Calculated properties

| compound | symmetry | theory | result |
|---|---|---|---|
| 9R-ZnS | No. 160 | MS2 | unit cell volume (hexagonal axes) 351.3 Å³; number of atoms in the cell 18 |
| Al<sub>8</sub>Sr<sub>3</sub>Ba | No. 160 | r2SCAN | unit cell volume (hexagonal axes, 36 atoms) 865.4 Å³; volume per atom 24.04 Å³ |
| GaInAsSb | No. 160 | PBEsol | unit-cell volume (hexagonal axes) 342.7 Å³; number of formula units Z 3 |
| PdFe<sub>2</sub>S<sub>4</sub> | No. 115 | r2SCAN+rVV10 | volume of the unit cell (Z = 8) 965.4 Å³; volume per atom 17.24 Å³ |
| scheelite-type MoPbO<sub>4</sub> | - | LDA | unit cell volume 335.8 Å³; number of formula units Z 4; volume per atom 13.99 Å³ |
| BaSI | No. 12 | PBEsol+D3 | unit cell volume (Z = 4) 409.1 Å³ |
| SbI3Cl2F6 | P-1 | LDA | unit cell volume 245.6 Å³; number of formula units Z 1 |
| HfHg<sub>3</sub>Se<sub>2</sub>Br<sub>6</sub> | No. 14 | PBEsol | unit-cell volume 711.9 Å³; number of atoms in the cell 24 |